| Compound | Symmetry | Functional | Result |
|---|---|---|---|
| strontium gold silver germanide SrAu2AgGe | Imm2 | r2SCAN | unit cell volume 221.5 Å³; number of atoms in the cell 10 |
| CdZn4O5 | Cm | PBE | unit cell volume 262.3 Å³; number of formula units Z 2 |